Calculated properties

With r2SCAN + spin-orbit coupling, we obtain for La2ZnPdO6 (P21/c, #14) an intrinsic σ/τ at 900 K of 0.00046 ×10¹⁸ per Ω m s. Calculations on CaAgSn2Te4 (P2/m, #10) with r2SCAN+rVV10 yield a volume per atom of 29.8 Å^3/atom. With r2SCAN+rVV10 with HSE06 band edges, we obtain for a Ta2C (01-11) [P-3m1]/Ba5Nb4O15 (0001) [P-3m1] Schottky contact (remark: this method failed a lab check: a barrier's change between two metals on one substrate) a ΦBn of 0.237 eV and a ΦBp of 3.86 eV. With r2SCAN, we obtain for V_C-H_i in 4H-silicon carbide (P63mc, #186) an E(+/3+) - E_VBM of 0.40 eV, an E(0/+) - E_VBM of 1.53 eV and an E(−/0) - E_VBM of 2.22 eV. With r2SCAN, we obtain for Pr3WO6(BO3) (P63) (at 300 K) a phonon frequency below which 50% of the heat is carried for a grain size of 100 nm of 54 cm^-1 and a phonon frequency below which 90% of the heat is carried for a grain size of 100 nm of 181 cm^-1. Calculations on Li3BP2O8 (100) (C2/c, #15) with r2SCAN yield a surface IP of 7.49 eV. Calculations on the 193Ir Mössbauer effect in LiIrAl2 (Fm-3m, #225) with r2SCAN yield an isomeric shift of iridium referred to Ir metal of 1.05 mm/s and a quadrupole splitting (QS) at the Ir site of 0.00 mm/s. With r2SCAN, we obtain for PrPd2As2 (I4/mmm, #139) an electron–phonon coupling constant λ of 0.58, a partial λ of the lowest three phonon branches relative to λ_tot of 49 %, a SC transition temperature with 4f magnetism ignored of 1.2 K, an anisotropic-gap critical temperature with the 4f electrons treated as non-magnetic of 1.4 K, a critical temperature Tc from McMillan's formula with 4f magnetism ignored of 1.4 K and a critical temperature Tc from the Allen–Dynes formula with the 4f electrons treated as nonmagnetic of 1.4 K.